- orthorhombic Sc5AsS4 [Immm]: DFT-r2SCAN superconducting gap parameter Δ 0.54 meV, spread in the pairing gap Δ 71 %, superconducting London penetration depth 46 nm, ξ 160 nm, electronic heat capacity coefficient renormalised by electron-phonon coupling 18 mJ/(K² mol of formula units), density of states at the Fermi level for both spins 0.47 per eV per atom
- Nb3Te2 [I4/mmm]: PBEsol + SOC superconducting gap parameter Δ 0.069 meV, superconducting London penetration depth 57 nm, ξ 1100 nm, electronic heat capacity coefficient renormalised by electron-phonon coupling 8.5 mJ/(K² mol of formula units), density of states at the Fermi level for both spins 0.51 per eV per atom, Drude plasma energy 4.1 eV
- monoclinic Ru2La5 [C2/c]: DFT-r2SCAN superconducting gap parameter Δ 0.61 meV, spread in the pairing gap Δ 19 %, superconducting London penetration depth 140 nm, ξ 41 nm, electronic heat capacity coefficient renormalised by electron-phonon coupling 28 mJ/(K² mol of formula units), density of states at the Fermi level for both spins 0.91 per eV per atom
- RhIn3 [P42/mnm]: DFT-r2SCAN superconducting gap parameter Δ 0.028 meV, superconducting London penetration depth 91 nm, ξ 2900 nm, electronic heat capacity coefficient renormalised by electron-phonon coupling 2.5 mJ/(K² mol of formula units), density of states at the Fermi level for both spins 0.19 per eV per atom, Drude plasma energy 2.6 eV
- Y2Sc2O [P4/mmm]: DFT-r2SCAN superconducting gap parameter Δ 0.24 meV, spread in the pairing gap Δ 73 %, superconducting London penetration depth 73 nm, ξ 170 nm, electronic heat capacity coefficient renormalised by electron-phonon coupling 19 mJ/(K² mol of formula units), density of states at the Fermi level for both spins 1.03 per eV per atom
- orthorhombic AgNiLa [Cmcm]: DFT-r2SCAN superconducting gap parameter Δ 0.14 meV, superconducting London penetration depth 62 nm, ξ 420 nm, electronic heat capacity coefficient renormalised by electron-phonon coupling 7.9 mJ/(K² mol of formula units), density of states at the Fermi level for both spins 0.73 per eV per atom, Drude plasma energy 3.9 eV
- L12 LaTl3 [Pm-3m]: PBEsol + SOC superconducting gap parameter Δ 0.29 meV, spread in the pairing gap Δ 22 %, superconducting London penetration depth 55 nm, ξ 240 nm, electronic heat capacity coefficient renormalised by electron-phonon coupling 12 mJ/(K² mol of formula units), density of states at the Fermi level for both spins 0.75 per eV per atom
- rhombohedral Ti5CN4 [R-3m]: DFT-r2SCAN superconducting gap parameter Δ 1.3 meV, spread in the pairing gap Δ 40 %, superconducting London penetration depth 39 nm, ξ 65 nm, electronic heat capacity coefficient renormalised by electron-phonon coupling 15 mJ/(K² mol of formula units), density of states at the Fermi level for both spins 0.38 per eV per atom
- monoclinic Ni3La2Si2 [P21/c]: DFT-PBEsol superconducting gap parameter Δ 0.11 meV, superconducting London penetration depth 130 nm, ξ 240 nm, electronic heat capacity coefficient renormalised by electron-phonon coupling 15 mJ/(K² mol of formula units), density of states at the Fermi level for both spins 0.62 per eV per atom, Drude plasma energy 1.8 eV
- cubic GaLa3 [Pm-3m]: DFT-r2SCAN superconducting gap parameter Δ 3.8 meV, spread in the pairing gap Δ 16 %, superconducting London penetration depth 100 nm, ξ 4.1 nm, electronic heat capacity coefficient renormalised by electron-phonon coupling 74 mJ/(K² mol of formula units), density of states at the Fermi level for both spins 1.63 per eV per atom
- TaW [Cmmm]: PBEsol + SOC superconducting gap parameter Δ 0.029 meV, superconducting London penetration depth 30 nm, ξ 3700 nm, electronic heat capacity coefficient renormalised by electron-phonon coupling 5.1 mJ/(K² mol of formula units), density of states at the Fermi level for both spins 0.78 per eV per atom, Drude plasma energy 7.6 eV
- trigonal In2Te [P-3m1]: PBEsol + SOC superconducting gap parameter Δ 0.17 meV, spread in the pairing gap Δ 27 %, superconducting London penetration depth 49 nm, ξ 720 nm, electronic heat capacity coefficient renormalised by electron-phonon coupling 3.7 mJ/(K² mol of formula units), density of states at the Fermi level for both spins 0.33 per eV per atom